Crystal; Space group; Functional; Unscreened Drude plasma frequency ħω_p [eV]; Lowest volume plasmon energy E_p [eV]; −ε_1/ε_2 at 633 nm; Opaque-surface solar absorptance α_sol [%]; Daylight transmission at 10 nm thickness [%]; avg. Im ε_inter for λ from 800 to 2500 nm
Pu2C3-type dilanthanum tricarbide; -; r2SCAN; 1.40; 12.84; 0.43; 47; 52; 38
HoTl; Pm3̄m, No. 221; r2SCAN; 4.63; 11.20; 0.21; 37; 18; 36